[r2SCAN+rVV10] tetragonal MnPt (110)/orthorhombic Ba2ZnBi2 (011): shortest distance across = 2.53 Å, interface dipole = 1.28 eV
[r2SCAN+SOC] MgZnTe2 (P3m1, No. 156), free holes: highest power factor over relaxation time (with a coefficient of at least 100 microvolt per K, 300 K) = 5.7 ×10¹⁰ W/(m K² s)
[r2SCAN meta-GGA] La4Rh2Cu (Cm, No. 8): plasma frequency = 2.45 eV, rms Fermi velocity = 2.93 ×10⁵ m/s, resistivity times mean free path = 26.3 ×10⁻¹⁶ Ω m², lowest plasma frequency = 2.26 eV, highest plasma frequency = 2.64 eV, resistivity times mean free path along best axis = 23.1 ×10⁻¹⁶ Ω m²
[r2SCAN meta-GGA] BaAu9Zn3 (C2/m, No. 12): interband ε2 (0.5 eV) = 86, interband ε2 (0.75 eV) = 59, interband ε2 (1 eV) = 44, interband ε2 (1.25 eV) = 34, interband ε2 (1.5 eV) = 30, interband ε2 (2 eV) = 14
[r2SCAN meta-GGA] BaZn2In2 (I4/mmm, No. 139): field gradient Vzz (Ba) = 3.05 ×10²¹ V/m², field gradient's asymmetry (Ba) = 0.00, quadrupole coupling size (Ba) = 17.4 MHz, highest NQR line (Ba) = 8.70 MHz, field gradient Vzz (Zn) = -2.25 ×10²¹ V/m², field gradient's asymmetry (Zn) = 0.00
[r2SCAN meta-GGA] CaPt2 (P63/mmc, No. 194): plasma frequency = 3.06 eV, rms Fermi velocity = 3.73 ×10⁵ m/s, resistivity times mean free path = 21.7 ×10⁻¹⁶ Ω m², lowest plasma frequency = 2.51 eV, highest plasma frequency = 3.30 eV, resistivity times mean free path along best axis = 20.2 ×10⁻¹⁶ Ω m²
[HSE12] SrHfSi2O7 (Cmcm, No. 63): calculated band gap = 6.8 eV
[r2SCAN+rVV10] RbKSrH4 (I4mm, No. 107): distance to the next valence band = 0.27 eV
[rev-vdW-DF2] SnSe3 (P21/m), (100) surface, 16.8 Å film: surface electron affinity = 4.6 eV
[r2SCAN meta-GGA] Ca2Ga2SiO6(OH)2 (I-42m) (remark: without LO-TO splitting): highest zone-center phonon = 3826 cm⁻¹
[HSE06 hybrid DFT] DyCu2InO4 (P-3m1, No. 164) (remark: 4f levels left out): calculated least direct gap = 2.75 eV
[HSE06 hybrid DFT] (111) CaTi2O5 surface (Pbam, No. 55), Ca-terminated, with 2 O beneath, from the bulk band edges: surface ionization energy = 7.3 eV